{"formula": "Cs7Au5O2", "sg": "Immm", "xc": "r2SCAN", "energy above the hull (EAH) [meV per atom]": 0.0, "atomisation energy per atom [eV/atom]": 2.67, "mass per unit volume [g/cm³]": 6.44, "ΔH_f (incl. SOC) [eV/atom]": -0.665}
{"formula": "Y2Ni4Zn5", "sg": "Fmmm", "xc": "r2SCAN", "intraband plasma frequency [eV]": 3.32, "Fermi-surface rms average of v_F [×10⁵ m/s]": 3.62, "ρ_0λ product [×10⁻¹⁶ Ω m²]": 17.9, "minimum plasma frequency [eV]": 2.64, "maximum Drude plasma frequency [eV]": 4.10, "product of resistivity and electron mean free path along the most favourable axis [×10⁻¹⁶ Ω m²]": 12.5}
{"formula": "RbMgCl3", "sg": "Pm-3m", "case": "+1% biaxial strain in the (110) plane", "xc": "DD-r²SCANH", "theoretical direct gap E_g,dir [eV]": 8.195}
{"formula": "ordered CdTe0.8Se0.2", "sg": "R3m", "xc": "r²SCAN+rVV10", "formation energy [eV/atom]": -0.55}
{"formula": "Fe2SiSe", "sg": "Cmcm", "xc": "SevenNet-l3i5 (machine-learned potential)", "remark": "doubtful: it relaxed to a cell whose proportions differ from the given one's by over 8%", "arithmetic mean of the Voigt and Reuss shear moduli [GPa]": 41.82, "E_VRH [GPa]": 112.6, "highest Γ-point phonon frequency of the simulation cell [cm-1]": 589.0, "Voigt-Reuss-Hill Poisson ratio ν_VRH": 0.346, "longitudinal sound velocity v_l (polycrystalline) [km/s]": 5.361, "shear sound speed (polycrystalline) [km/s]": 2.601}
{"formula": "Fe2AsP3", "sg": "Pm", "xc": "HSE06", "high-frequency relative permittivity": 15.3, "refractive index": 3.92, "linear birefringence": 0.079, "optical reflectivity at photon energies below E_g": 0.352, "high-frequency polarizability α_∞ [Å³ per formula unit]": 15.6}
{"formula": "Nb5Te4", "sg": "I4/m", "case": "+2% uniaxial strain along [001]", "observed": "unstrained Nb5Te4 (Ti5Te4 type, I4/m): a = 10.231, c = 3.719 Å", "xc": "r2SCAN", "a-axis lattice constant [Å]": 10.31, "c [Å]": 3.780, "mass per unit volume [g/cm³]": 8.051, "average nearest-neighbor distance [Å]": 2.820, "min. Nb–1NN distance [Å]": 2.806, "maximum distance from Nb to its first-shell neighbors [Å]": 3.004}
{"formula": "PdVTe2", "sg": "Pmna", "xc": "r²SCAN+rVV10", "g(E_F) [per eV per atom]": 0.36}
{"formula": "KAlWO5", "sg": "C2/c", "xc": "r2SCAN", "formation energy [eV/atom]": -2.60}
{"formula": "PbGaNbO5", "sg": "C2/c", "xc": "r2SCAN", "EFG tensor eigenvalue V_zz for Nb [×10²¹ V/m²]": 5.61, "asymmetry parameter of the electric field gradient at Nb": 0.41, "size of the Nb NMR quadrupolar coupling C_Q [MHz]": 43.4, "frequency of the uppermost Nb NQR line [MHz]": 7.14}
{"formula": "LiLaRe2O6", "sg": "R3", "xc": "HSE06", "site magnetic moment (max.) [μB]": 1.30, "spontaneous magnetization [T]": 0.00, "energy by which FM order is favored over the best competing order [meV per magnetic atom]": -363}
{"formula": "C7H7ClCoN2O4", "sg": "C2/c", "xc": "r²SCAN+rVV10 shifted to the HSE06 gap", "n_∞": 1.65, "high-frequency relative permittivity": 2.72, "optical constant n at 589 nm": 1.67, "birefringence Δn at long wavelengths": 0.215, "589 nm birefringence": 0.226, "reciprocal dispersive power": 54}
{"formula": "MoNi5", "sg": "P-62m", "xc": "r2SCAN", "remark": "metallic, and in good metals electrons carry most of the heat", "bulk/shear modulus ratio": 3.07, "longitudinal acoustic velocity [km/s]": 6.00, "transverse acoustic velocity [km/s]": 2.86, "average elastic wave velocity v_m [km/s]": 3.22, "Debye temp. [K]": 428, "amorphous limit of the lattice thermal conductivity [W/m-K]": 1.3}
{"formula": "K7La5H2O10", "sg": "R-3m", "xc": "r2SCAN", "shear modulus of elasticity [GPa]": 32, "elastic modulus [GPa]": 82}
{"formula": "CaPb3 on c-BN(110)", "xc": "r²SCAN with HSE06 band edges", "remark": "this method failed its lab check", "Schottky barrier Φ_n [eV]": 1.97, "Schottky barrier Φ_p [eV]": 3.81}
{"formula": "LaAl2Ge2", "sg": "P-3m1", "case": "substitutional cadmium on the aluminum site (Cd_Al), on 1 of 12 sublattice sites", "xc": "r2SCAN", "substitutional energy [eV]": 0.10}
{"formula": "SrHoAgTe3", "sg": "P21/m", "xc": "HSE06", "remark": "4f levels left out", "theoretical direct gap E_g^dir [eV]": 1.29, "theoretical E_g (with SOC) [eV]": 1.05, "theoretical minimum direct band gap with spin-orbit coupling [eV]": 1.13}
{"formula": "TlIn3F10", "sg": "Pmma", "case": "p-type transport", "xc": "r²SCAN+SOC", "remark": "The holes are so heavy that they may hop rather than move in bands, which the calculation assumes", "thermopower S with 1e+18 carriers/cm³ at 300 K [μV/K]": 754, "thermopower S with 1e+19 carriers/cm³ at 300 K [μV/K]": 556, "thermopower S with 1e+20 carriers/cm³ at 300 K [μV/K]": 358, "thermopower S with 1e+21 carriers/cm³ at 300 K [μV/K]": 162}
{"formula": "HfZr4C4 (1 0 0)", "sg": "I4/m", "case": "t_film = 11.1 Å", "xc": "HSE06", "workfunction [eV]": 3.09}
{"formula": "BaB2Se6", "sg": "Cmce", "case": "substitutional antimony on the selenium site (Sb_Se), 16g site at (0.21, 0.19, 0.59), under growth conditions most favorable to the defect", "xc": "r²SCAN with HSE06 band edges", "defect formation energy with E_F halfway between the VBM and CBM [eV]": 2.10}
{"formula": "GeRuS", "sg": "Pmn21", "xc": "r2SCAN", "remark": "signs depend on the cell's orientation", "piezoelectric strain constant d15 [pC/N]": 2.1, "piezoelectric strain constant d24 [pC/N]": 3.5, "piezoelectric strain constant d31 [pC/N]": 1.0, "piezoelectric strain constant d32 [pC/N]": 0.6, "piezoelectric strain constant d33 [pC/N]": 2.2}
{"formula": "Hg2CdZnS4", "sg": "I-42m", "xc": "r²SCAN+SOC", "remark": "The undoped crystal's own electrons and holes change the coefficient by 10 μV/K or more up to 10¹⁸ per cm³ at 900 K, and the second set's often at heavier doping and lower temperature too. Those values hang on the gap, and on giving electrons and holes the same relaxation time. r2SCAN usually makes a gap too narrow. HSE06 gives these bands a gap of 1.38 eV", "intrinsic Seebeck coefficient at 600 K with DOS scattering [μV/K]": -599, "intrinsic Seebeck coefficient at 900 K with DOS scattering [μV/K]": -385}
{"formula": "ordered BaGa0.5Al0.5", "sg": "R3m", "case": "substitutional copper on the gallium site (Cu_Ga), on 1 of 7 sublattice sites", "xc": "HSE06", "substitutional energy [eV]": 1.17}
{"formula": "Ge3Sb2O9", "sg": "P63/m", "xc": "r²SCAN+rVV10", "germanium 4s occupation number per atom": 0.5, "centroid of the occupied Ge 4s PDOS (E_VBM = 0) [eV]": -8.33, "germanium 4p occupation number per atom": 1.0, "centroid of the occupied Ge 4p PDOS (E_VBM = 0) [eV]": -4.98, "antimony 5s occupation number per atom": 1.6, "centroid of the occupied Sb 5s PDOS (E_VBM = 0) [eV]": -5.56}